According to r²SCAN with independent particles and r²SCAN's gap, where absorption reaches 1 per μm, Rb3Ga5Al4 in I-4m2, no. 119 (remark: by direct transitions alone, 0.16 eV above the indirect gap) has a photon energy at α = 1 × 10⁴ cm⁻¹ of 0.36 eV.
At the DFT-PBE level, InGaPAs in Pm, no. 6 shows a mean separation ⟨d⟩ between gallium and its 4 closest neighbors of 2.488 Å.
According to DFT-r2SCAN, GaAl2PAs2 in I-4m2 has an average volume per atom of 22.1 Å^3/atom.
According to DFT-r2SCAN, Cu6NiS7 in P3m1 has a largest atomic magnetic moment of 1.04 μ_B and a min(E_non-FM) − E_FM of -12 meV per magnetic atom.